At the DFT-r2SCAN level, HfRuGa in P-62m shows a states at Fermi level with spin-orbit coupling of 0.27 per eV per atom.
According to DFT-r2SCAN, Ni2Rh4Sn2B in I4/mmm has a states at Fermi level with spin-orbit coupling of 0.55 per eV per atom.